Formula	Space group	Theory	Result	experiment
Ti6MnRu5	Immm	r2SCAN meta-GGA	shear modulus 113 GPa; Young's modulus 290 GPa; Poisson ratio 0.28; density 8.27 g/cm³; hydrostatic bulk modulus 224 GPa; universal anisotropy index 0.48	-
cubic NiAl2	Fm-3m	r2SCAN meta-GGA	shear modulus 58 GPa; Young's modulus 151 GPa	-
monoclinic Pd6Si5	P2_1/m	r2SCAN meta-GGA	shear modulus 57.3 GPa; Young's modulus 154 GPa; Poisson ratio 0.34; density 7.86 g/cm³; hydrostatic bulk modulus 154 GPa; universal anisotropy index 1.8	-
tetragonal Ta2Si	I4/mcm	r2SCAN meta-GGA	shear modulus 125 GPa; Young's modulus 317 GPa	-
cubic ZrV2O7	Pa-3	r²SCAN+U	shear modulus 32 GPa; Young's modulus 84 GPa	-
orthorhombic Sr2ZnSb2	Ibam	r²SCAN+rVV10	shear modulus 23.5 GPa; Young's modulus 59.2 GPa; Poisson ratio 0.26; density 5.11 g/cm³; hydrostatic bulk modulus 41.5 GPa; universal anisotropy index 0.19	-
triclinic MgIn6WO12	P-1	r²SCAN+U	shear modulus 63.4 GPa; Young's modulus 168 GPa; Poisson ratio 0.33; density 7.17 g/cm³; hydrostatic bulk modulus 158 GPa; universal anisotropy index 0.46	-
ScVRh2Sb2	Pmn21	r2SCAN meta-GGA	shear modulus 57.6 GPa; Young's modulus 152 GPa; Poisson ratio 0.32; density 7.82 g/cm³; hydrostatic bulk modulus 141 GPa; universal anisotropy index 0.04	-
monoclinic Ag2Ga2TeSe3	C2	r2SCAN meta-GGA	shear modulus 17 GPa; Young's modulus 47 GPa	-
TaCoGe	Pnma	DFT (PBEsol)	shear modulus 113 GPa; Young's modulus 293 GPa	-
monoclinic Ca2GeAs2	P2_1/c	r2SCAN meta-GGA	shear modulus 29.0 GPa; Young's modulus 72.2 GPa; Poisson ratio 0.24; density 4.12 g/cm³; hydrostatic bulk modulus 47.0 GPa; universal anisotropy index 0.60	-
monoclinic AuO	C2/m	r²SCAN+rVV10	shear modulus 15.2 GPa; Young's modulus 42.1 GPa; Poisson ratio 0.39; density 11.9 g/cm³; hydrostatic bulk modulus 39.2 GPa; universal anisotropy index 29	-
monoclinic Zr4Al2S	C2/m	r2SCAN meta-GGA	shear modulus 56.4 GPa; Young's modulus 146 GPa; Poisson ratio 0.30; density 5.34 g/cm³; hydrostatic bulk modulus 119 GPa; universal anisotropy index 3.0	-
tetragonal FeCo7	P4/mmm	r2SCAN meta-GGA	shear modulus 89.7 GPa; Young's modulus 235 GPa; Poisson ratio 0.31; density 8.88 g/cm³; hydrostatic bulk modulus 207 GPa; universal anisotropy index 2.8	-
triclinic C4H22Cl3O10Pr	P-1	r²SCAN+rVV10	shear modulus 11.0 GPa; Young's modulus 29.1 GPa; Poisson ratio 0.32; density 2.12 g/cm³; hydrostatic bulk modulus 26.6 GPa; universal anisotropy index 0.80	-
orthorhombic SrSc2O4	Cmcm	r2SCAN meta-GGA	shear modulus 86 GPa; Young's modulus 217 GPa	-
orthorhombic Mg3PdAu	Cmcm	r2SCAN meta-GGA	shear modulus 32.1 GPa; Young's modulus 84.3 GPa; Poisson ratio 0.31; density 7.16 g/cm³; hydrostatic bulk modulus 72.8 GPa; universal anisotropy index 3.8	-
orthorhombic Sc3CoSi2	Pnma	r2SCAN meta-GGA	shear modulus 51 GPa; Young's modulus 128 GPa	-
tetragonal Ba8Bi5Se	I-4	r²SCAN+rVV10	shear modulus 15.1 GPa; Young's modulus 38.4 GPa; Poisson ratio 0.27; density 6.40 g/cm³; hydrostatic bulk modulus 28.2 GPa; universal anisotropy index 0.60	-
tetragonal Ge5Te4Se	I4/mmm	r²SCAN+rVV10	shear modulus 45 GPa; Young's modulus 106 GPa	-
tetragonal ErAgTe2	P-42_1m	r²SCAN+rVV10	shear modulus 24.5 GPa; Young's modulus 63.3 GPa; Poisson ratio 0.29; density 7.71 g/cm³; hydrostatic bulk modulus 49.9 GPa; universal anisotropy index 0.75	density 7.6 g/cm³ (tetragonal, AgGdTe2 type, single crystal, X-ray)
orthorhombic NiGe	Pnma	r2SCAN meta-GGA	shear modulus 70 GPa; Young's modulus 182 GPa	-
tetragonal EuIrSi3	I4mm	r2SCAN meta-GGA	shear modulus 65.4 GPa; Young's modulus 167 GPa; Poisson ratio 0.27; density 8.09 g/cm³; hydrostatic bulk modulus 121 GPa; universal anisotropy index 0.03	-